First-principles data

Calculations on TmPtSb in F-43m with r²SCAN yield a nearest-neighbour bond length d(Pt–Sb) of 2.82 angstrom and a nearest-neighbour bond length d(Tm–Pt) of 2.82 angstrom.